Simulation summary

Crystal & Symmetry & System & Method & Gd isomer shift relative to the SmPd$_3$ source [mm/s] & eQV_zz(Gd) [mm/s] & EFG tensor eigenvalue V$_{zz}$ for Gd [×10²¹ V/m²] & EFG asymmetry parameter η at the Gd site \\
\hline
CsGdTe2 & R-3m & 155Gd Mössbauer spectrum & r2SCAN+rVV10 & 0.54 & 0.49 & 1.12 & 0.06 \\